| Formula | Space group | Method | Volume of the conventional unit cell [Å³] | Number of atoms in the cell |
|---|---|---|---|---|
| La6Te4SO | C2/m, no. 12 | DFT-PBEsol | 673.7 | 24 |